Calculated properties

r2SCAN gives Be2SiS4 [No. 121] a net moment per formula unit of 0.00 μB.

r2SCAN+rVV10 predicts that NbRh2NaO6 [No. 62] has a net moment per formula unit of 0.00 μB.

r2SCAN predicts that LiGaSi2O6 [C222] has a net moment per formula unit of 0.00 μB.

r2SCAN gives PdTiGe [No. 189] a net moment per formula unit of 0.00 μB.

r2SCAN+rVV10 predicts that CaZr2I4Cl2 [P-3m1] has a net moment per formula unit of 0.00 μB.

HSE06 gives ScHO [No. 166] a net moment per formula unit of 0.00 μB.

r2SCAN+rVV10 predicts that Co2Li7F11 [No. 2] (remark: the magnetic order is undecided) has a net moment per formula unit of 6.0 μB.

r2SCAN+U predicts that YMo16O44 [P1] has a net moment per formula unit of 1.00 μB.